Calculated properties

At the DFT-r2SCAN level, SnMgRb [C2/m] shows a Bader volume averaged over Rb sites of 34.9 Å³, a Bader volume averaged over Mg sites of 9.3 Å³ and a Bader volume averaged over Sn sites of 63.7 Å³.
According to HSE03, SnInAu₂Sr [Imm2] has a V/N of 25 Å³ per atom.
According to DFT-r2SCAN, RhLa₂Si₂ [C2/m] has a per-atom electron population of the occupied La(5d) states of 2.1, an occupied La 5d band center relative to the Fermi level of -2.27 eV, a per-atom electron population of the occupied La(4f) states of 0.2, an occupied La 4f band center relative to the Fermi level of -1.60 eV, a per-atom electron population of the occupied Rh(4d) states of 8.3 and an occupied Rh 4d band center relative to the Fermi level of -2.54 eV.
According to r2SCAN+rVV10 with HSE06 band edges, the point defect Pb_Bi in rhombohedral Bi₂Se₃ (in the growth environment that most promotes this defect) has a defect formation energy at mid-gap of 0.20 eV.
According to DD-RSH-CAM, O on F's site in rutile MgF2 [P42/mnm] (remark: further charges may be stable) has an emission FWHM at room temperature for hole capture in charge state -1 of 0.92 eV.
At the r2SCAN + SOC level, valence-band holes in pyrochlore Sc₂Ge₂O₇ shows a S (300 K, doping 1e+18 cm⁻³) of 770 μV K⁻¹, a S (300 K, doping 1e+19 cm⁻³) of 572 μV K⁻¹, a S (300 K, doping 1e+20 cm⁻³) of 374 μV K⁻¹ and a S (300 K, doping 1e+21 cm⁻³) of 182 μV K⁻¹.
At the r2SCAN+rVV10 level, the VH₂(110)/tetragonal GeO₂(110) interface shows a minimum atom–atom distance between film and substrate of 1.94 Å and an interface dipole of -2.42 eV.
At the DFT-PBEsol level, SnLi₄SiS₆ [P1] (+4.5% uniaxial deformation along [100], cell otherwise fixed) shows a theoretical smallest valence-to-conduction band gap at the same k-point of 2.287 eV.
According to DFT-r2SCAN, La4RuPt3 [Pmm2] has a V/N of 25 Å³ per atom.
At the r2SCAN+rVV10 level, C18H14BrN3O2 [P-1] shows a ΔHf of -0.1 eV/atom.
According to DFT-HSE06, Ba3Sr4O7 [C2/m] has a V/N of 19 Å³ per atom.
According to DFT-r2SCAN, Ga₄Zr₃Y₂ [P2₁/c] has a per-atom electron population of the occupied Y(4d) states of 2.0, an occupied Y 4d band center relative to the Fermi level of -1.59 eV, a per-atom electron population of the occupied Zr(4d) states of 2.9, an occupied Zr 4d band center relative to the Fermi level of -1.45 eV, a per-atom electron population of the occupied Ga(4s) states of 1.1 and an occupied Ga 4s band center relative to the Fermi level of -6.29 eV.
At the DFT-r2SCAN level, Ti₂CoY₂N₅ [C2/m] (remark: the magnetic order is undecided) shows a largest site-resolved magnetic moment of 1.73 Bohr magnetons, a spontaneous magnetization of 0.21 T, an unsigned degree of spin polarisation at EF of 54 % and an energy gain of the FM state over the most stable alternative spin configuration of 0.0 meV per magnetic atom.
According to DFT-r2SCAN, Ti6Co7Ga16 [I4/mmm] (remark: metallic, and in good metals electrons carry most of the heat) has a ρ_calc of 7.52 g/cm^3, a speed of longitudinal sound waves of 5.45 km/s, a transverse sound velocity of 2.98 km/s, an average acoustic velocity of 3.32 km/s, a TD of 412 K and a minimum lattice thermal conductivity of 1.1 W m-1 K-1.
According to DFT-r2SCAN, LaAsS [Pnma] has a pressure dependence ∂νi/∂P of the highest-frequency vibration of 3.2 cm-1/GPa, a mode gamma of the highest-energy phonon of 0.93, a minimum mode Grüneisen parameter for frequencies at or above 50 cm-1 of 0.14 and a bulk modulus of elasticity of 76 GPa.
At the PET-OMat-S (machine-learned potential) level, ZnNbSc₂ [P4/mmm] (-2.4% biaxial strain parallel to (100)) shows a lowest zone-center optical phonon frequency (negative if imaginary) of 119.4 cm⁻¹.
According to DFT-r2SCAN, IrLi₃Na₂O₆ [C2/m] has a ρλ along the worst axis of 86.6 ×10⁻¹⁶ Ω m² and a transport spin polarization Pt of 100 %.
According to r2SCAN+U, MgCrAs2O7 [P21/c] has a magnetization M of 0.0 μB/atom.
At the r2SCAN shifted to the HSE06 gap + SOC level, PbBaNa₂Br₆ [R3] shows an energy at which direct absorption first reaches 1 per micrometre of 4.01 eV, a theoretical absorption onset relative to the band gap of 0.06 eV, an energy at which direct absorption first reaches 10 per micrometre of 4.01 eV, an absorption coefficient at 589 nm from direct transitions of 0.00 per μm and an ideal solar cell efficiency η (thickness L = 0.5 μm, direct absorption) of 0.0 %.
At the r2SCAN+rVV10 shifted to the HSE06 gap level, C10H10Cl2HgN6O2 [P-1] shows a refractive index n at 32° from [100] (λ = 589 nm) of 1.63, a n at 589 nm along the indicatrix axis 35° from the crystallographic c axis of 1.94 and an index of refraction at 589 nm along a principal axis tilted 34° from b of 2.04.
According to DFT-r2SCAN, Ga₃Nd₅ [I4/mcm] has a Bader volume averaged over Nd sites of 26.0 Å³ and a Bader volume averaged over Ga sites of 32.1 Å³.
According to DFT-r2SCAN, SnNi₂Hf₂ [P4₂/mnm] has an unscreened plasma energy of the conduction electrons of 2.41 eV, a minimum unscreened plasma energy over polarizations of 2.18 eV, a ħω of the lowest plasmon of 16.73 eV, a solar absorptance αs (opaque) of 43 %, a visible transmittance T_vis at a film thickness of 10 nm of 19 % and a bandwidth of hyperbolic dispersion of 0.00 eV.
At the DFT-HSE06 level, Y₃TeO₇ [Cmcm] shows a theoretical Eg of 0.0 eV.
At the DFT-r2SCAN level, RhRuZrSc [F4̄3m] shows a V/N of 17 Å³ per atom.
At the DD-r2SCANH level, SrO₂ [Pnma] (+0.5% biaxial strain parallel to (010)) shows a theoretical Eg of 6.4 eV.
At the r2SCAN with HSE06 band edges level, interstitial La in La2TiO5 [Pnma] (remark: further charges may be stable) shows a N_unpaired (q = +3) of 0.00, a N_unpaired (q = +2) of 1 and a N_unpaired (q = +1) of 2.
At the MACE-MPA-0 (machine-learned potential) level, TaLu₂LiO₆ [P2₁/c] (remark: without LO-TO splitting) shows a top zone-centre optical mode of 735 cm⁻¹.
According to DFT-HSE06, ZnCd₂SeTe₂ [I4̄m2] has a lowest zone-center optical phonon frequency (negative if imaginary) of 43.26 cm⁻¹.
At the DFT-r2SCAN level, Nb₃HfC₄ [Pm3̄m] shows an unscreened plasma energy of the conduction electrons of 6.74 eV, a ħω of the lowest plasmon of 11.50 eV, a plasmonic quality factor −ε1/ε2 at 633 nm of 0.07, a solar absorptance αs (opaque) of 42 %, a visible transmittance T_vis at a film thickness of 10 nm of 44 % and an average imaginary part of the interband relative permittivity (800–2500 nm) of 14.
According to r2SCAN+rVV10 with HSE06 band edges, the ZnSe(110)/LaTaO₄(100) heterojunction has a hole barrier from the film into the substrate of 2.71 eV and an electron barrier from the substrate into the film of 0.0575 eV.
According to r2SCAN+rVV10, Np₂Li₃RbS₆ [C2/m] has an E_hull of 93 meV atom⁻¹, a cohesive energy per atom of 4.46 eV/atom, a ρ_calc of 4.40 g/cm^3 and a formation energy with SOC of -1.602 eV/atom.
According to r2SCAN+rVV10, C₈H₅Mn₂NO₈ [P1̄] has a first-neighbor distance r(H–O) of 0.97 Å, a first-neighbor distance r(H–C) of 1.08 Å, a first-neighbor distance r(C–O) of 1.24 Å, a first-neighbor distance r(N–C) of 1.33 Å, a C–C nearest-neighbor distance of 1.39 Å and a first-neighbor distance r(Mn–O) of 2.09 Å.